Calculated properties

Crystal & Space group & Case & Functional & Mean electronic relative permittivity & Long-wavelength refractive index (mean over directions) \\
\hline
2H-BaNiO3 & P63/mmc & +1.5% biaxial strain in the (10-10) plane & DFT (r2SCAN) & 5.552 & 2.356 \\